Simulation summary

compound, symmetry, functional, remark, result
O8 Sn3 Sr2, C2/m, r²SCAN, -, unit cell volume 388.5 Å³; number of atoms in the cell 26
mercury dihydride (HgH2), P42/mnm, LDA, -, volume of the unit cell (6 atoms) 80.48 Å³; volume per atom 13.41 Å³
Ni2 O11 Sr4 V2, R32, r²SCAN, -, unit cell volume (hexagonal axes) 749.6 Å³; number of formula units Z 3
magnesium thioaluminate (MgAl2S4), I-42m, PBEsol, -, volume of the unit cell (Z = 2) 300.6 Å³; volume per atom 21.47 Å³
B3 P2 Sb1, P3m1, PET-OMat-S (machine-learned potential), -, conventional cell volume (Z = 1) 83.42 Å³
InGaSe2, R3m, rVV10, -, "volume of the conventional unit cell (hexagonal axes, 12 atoms) 336.2 Å³"
F1 Ga1 O4 S1, C2/c, r²SCAN, -, volume of the unit cell (28 atoms) 313.6 Å³; volume per atom 11.20 Å³
Ti4V2PdAu, Pm, r²SCAN, -, conventional cell volume (8 atoms) 122.9 Å³
Ca2Zn2S3Se, Pm, r²SCAN, -, volume of the unit cell 196.3 Å³; number of formula units Z 1
Al1 Na1 P2 S6, Fdd2, r²SCAN, -, cell volume V 1879 Å³; number of formula units Z 8
O12 Os1 Sc6, R-3, r²SCAN, -, "volume of the conventional unit cell (hexagonal axes, 57 atoms) 644.7 Å³; volume per atom 11.31 Å³"
Mn2 O8 Sn3, C2/m, r²SCAN, -, volume of the unit cell (26 atoms) 336.3 Å³
Hf1 In1 S5 Sb1, Pnma, r²SCAN+rVV10, -, unit cell volume 712.3 Å³; number of formula units Z 4
Ag1 La2 O1, Cmcm, r²SCAN, -, cell volume V (Z = 4) 361.1 Å³
Mn13Pd7As, Imm2, r²SCAN, -, cell volume (Z = 2) 622.9 Å³
Ga2 Ni3 W1, P4/mmm, PBEsol, -, conventional cell volume 73.09 Å³; number of atoms in the cell 6; volume per atom 12.18 Å³
Mo1 Ta2 Ti2, P-1, optPBE-vdW, -, volume of the conventional unit cell (Z = 1) 86.36 Å³; volume per atom 17.27 Å³
bct Sn, I4/mmm, PBEsol, -, unit cell volume 52.13 Å³; number of atoms in the cell 2
InGa3PSb3, P3m1, r²SCAN, -, unit cell volume 225.4 Å³; number of atoms in the cell 8
TiNb2C2, P4/mbm, PET-OMat-S (machine-learned potential), -, unit cell volume (Z = 2) 117.7 Å³; volume per atom 11.77 Å³
Cs1 Er1 S4, P4/nbm, MACE-MPA-0 (machine-learned potential), not the ground state, volume of the unit cell 308.6 Å³; number of formula units Z 2
Ca1 Ga4 O7, P21/m, r²SCAN, -, volume of the unit cell (Z = 2) 291.6 Å³; volume per atom 12.15 Å³
Cd2 Mg4 Se3 Te3, P3m1, PET-OMat-S (machine-learned potential), -, unit cell volume (Z = 1) 376.7 Å³
Ag2CdSiS4, I-42m, PET-MAD-S 1.6 (machine-learned potential), -, unit cell volume 356.7 Å³; number of formula units Z 2
hauerite (manganese disulfide), -, r²SCAN, -, cell volume (Z = 4) 222.1 Å³
Bi2 Cd1 Pb1, P4/mmm, r²SCAN+rVV10, -, unit cell volume (Z = 1) 115.4 Å³
thiospinel CuRh2S4, -, PBE+D3, -, cell volume (56 atoms) 926.8 Å³
Na2ZnSiO4, Pc, PBE, -, cell volume V 208.5 Å³; number of formula units Z 2
Ba8 O27 Sb10, R-3, r²SCAN, -, "unit cell volume (hexagonal axes, Z = 3) 2079 Å³"
H1 I2 W1, Cmcm, r²SCAN+U+rVV10, -, volume of the unit cell 459.5 Å³; number of formula units Z 4; volume per atom 28.72 Å³
Ba1 Ge1 In2 Mg1, Imm2, r²SCAN, -, volume of the unit cell (10 atoms) 275.5 Å³
SnSi4, I41/amd, HSE06, -, volume of the conventional unit cell 453.4 Å³; number of atoms in the cell 20; volume per atom 22.67 Å³